First-principles data

Calculations on monoclinic Ga3AlAs3Sb (space group No. 6) with DFT-PBEsol yield a unit cell volume of 193.7 Å³ and a number of formula units Z of 1. Calculations on W2Mo (space group P-3m1) with DFT-PBE yield a unit cell volume (3 atoms) of 48.02 Å³.